We ran PBEsol+DMFT on intermetallic VCrNi10 (space group C2/m) and found that its electronic specific-heat coefficient γ is 68.38 mJ/(mol K²). We ran PBEsol+DMFT on Ti2InGa (space group P4/mmm) and found that its electronic specific-heat coefficient γ is 9.640 mJ/(mol K²). When IrCo5 (space group P-62m) is calculated with PBEsol+DMFT, the electronic specific-heat coefficient γ is 75.84 mJ/(mol K²). We ran PBEsol+DMFT on intermetallic Sc5Co4Ga (space group P4/mmm) (uniaxially strained by +1.6% along [100]) and found that its electronic specific-heat coefficient γ is 19.50 mJ/(mol K²). When Co2Al3 (space group P-3m1) is calculated with PBEsol+DMFT, the electronic specific-heat coefficient γ is 13.350 mJ/(mol K²). We ran PBEsol+DMFT on intermetallic Ni2AgAl3 (space group P4/mmm) and found that its electronic specific-heat coefficient γ is 4.398 mJ/(mol K²). We ran PBEsol+DMFT on CaIrRuSi2 (calcium iridium ruthenium silicide) (space group I-4m2) and found that its electronic specific-heat coefficient γ is 6.505 mJ/(mol K²). We ran PBEsol+DMFT on intermetallic HfZrCo4 (space group F-43m) and found that its electronic specific-heat coefficient γ is 27.696 mJ/(mol K²). When intermetallic LaNi2Ga (space group P6_3/mmc) is calculated with PBEsol+DMFT, the electronic specific-heat coefficient γ is 8.752 mJ/(mol K²). We ran PBEsol+DMFT on intermetallic Hf2ZrNi (space group P4/mmm) and found that its electronic specific-heat coefficient γ is 8.576 mJ/(mol K²). When intermetallic Ti8CoZn3 (space group P4/mmm) (sheared by +4.5% between the [110] and [001] axes) is calculated with PBEsol+DMFT, the electronic specific-heat coefficient γ is 31.61 mJ/(mol K²). When Y5ScFe2O2 (yttrium scandium iron oxide) (space group Amm2) (lattice fixed to that of Y5ScGa2O2) is calculated with PBEsol+DMFT, the electronic specific-heat coefficient γ is 33.00 mJ/(mol K²).